SrCaZnAs2 in Cmc21, electrons | r2SCAN + SOC (remark: The undoped crystal's own electrons and holes change the coefficient by 10 μV/K or more up to 10¹⁸ per cm³ at 900 K, and the second set's often at heavier doping and lower temperature too. Those values hang on the gap, and on giving electrons and holes the same relaxation time. r2SCAN usually makes a gap too narrow. HSE06 gives these bands a gap of 1.24 eV) | Seebeck coefficient at 600 K (doping 1e+18 per cm³): -496 μV/K | Seebeck coefficient at 600 K (doping 1e+19 per cm³): -301 μV/K | Seebeck coefficient at 600 K (doping 1e+20 per cm³): -131 μV/K
lanthanum osmium oxide (La3Os2O10) in C2/m | r²SCAN | elastic constant (C11): 217 GPa | elastic constant (C12): 98.1 GPa | elastic constant (C13): 97.5 GPa | elastic constant (C22): 280 GPa | elastic constant (C23): 114 GPa | elastic constant (C33): 138 GPa